Calculated properties

A native vanadium interstitial in β-VAgO3 [Cm, monoclinic] was studied in DD-RSH-CAM (remark: further charges may be stable), where its (5+/3+) defect level below the bottom of the conduction band equals 3.47 eV and its (2+/1+) defect level below the bottom of the conduction band equals 3.03 eV.
W vacancy in Sr2MgWO6 [I4/m] was studied in r²SCAN with HSE06 band edges, where its (4+/3+) defect level below the bottom of the conduction band equals 4.05 eV, its (3+/2+) defect level above the top of the valence band equals 1.36 eV, its (3+/2+) defect level below the bottom of the conduction band equals 3.10 eV, its (2+/1+) defect level above the top of the valence band equals 1.98 eV and its (2+/1+) defect level below the bottom of the conduction band equals 2.48 eV.
A F atom occupying an O lattice site in monoclinic WO3 [P21/c, monoclinic] (site 4e at 0.04 0.54 0.28) was studied in r²SCAN with HSE06 band edges (remark: further charges may be stable), where its (1+/0) defect level below the bottom of the conduction band equals 0.02 eV.